RbWN$_{2}$ (No. 227) / GGA-PBEsol / net moment 0.00 μB per formula unit
CoNi (R-3m) / LDA / net moment 2.21 μB per formula unit
olivine-type NaTbGeO$_{4}$ / r²SCAN (remark: 4f moments left out) / net moment 0.00 μB per formula unit
CuPdPt$_{2}$O$_{7}$ (No. 2) / r²SCAN+U / net moment 0.00 μB per formula unit
Ne$_{63}$Br (No. 225) / rev-vdW-DF2 (remark: the magnetic order is undecided) / net moment 1.00 μB per formula unit
IrSbTe (P213) / r²SCAN+rVV10 / net moment 0.00 μB per formula unit
Zr2Re2OsZn (Cmcm) / r²SCAN / net moment 0.00 μB per formula unit
ZnBe$_{3}$Se$_{4}$ (No. 121) / r²SCAN / net moment 0.00 μB per formula unit